Simulation summary

With r²SCAN, we obtain for Ti4CuSnC2 in P-6m2 a 400–700 nm absorption cross section per volume of a sphere in water in the small-particle limit of 13 μm²/μm³ and a 700–1350 nm absorption cross section per volume of a sphere in water in the small-particle limit of 6.4 μm²/μm³.
Calculations on BaAu2SiTe4 in I-42m with r2SCAN+rVV10 yield a 400–700 nm absorption cross section per volume of a sphere in water in the small-particle limit of 11 μm²/μm³ and a 700–1350 nm absorption cross section per volume of a sphere in water in the small-particle limit of 2.3 μm²/μm³.
With r²SCAN, we obtain for SrMg2RhZn in P4/mmm a 400–700 nm absorption cross section per volume of a sphere in water in the small-particle limit of 20 μm²/μm³ and a 700–1350 nm absorption cross section per volume of a sphere in water in the small-particle limit of 14 μm²/μm³.
Calculations on LaScAs2 in R-3m with r²SCAN yield a 400–700 nm absorption cross section per volume of a sphere in water in the small-particle limit of 11 μm²/μm³ and a 700–1350 nm absorption cross section per volume of a sphere in water in the small-particle limit of 4.3 μm²/μm³.